Calculated properties

PBEsol run on Heusler Ni2TiGa (Fm-3m) finished: cell volume (16 atoms) = 196.2 Å³